Calculated properties

At the r2SCAN level, YIn₄N₅ in Pmn2₁ shows a magnetic moment per formula unit of 0.00 μB.

According to LAK, Eu₂ZnGe₂OS₆ in P-42₁m has a magnetic moment per formula unit of 14.00 μB.